Simulation summary

| Crystal | Space group | Functional | Result |
|---|---|---|---|
| Ce3Ni2Sn7 | Cmmm, No. 65 | r²SCAN | unit cell volume 579.6 Å³; number of atoms in the cell 24 |
| AgV4S8 | F-43m | r²SCAN | unit cell volume (Z = 4) 956.3 Å³; volume per atom 18.39 Å³ |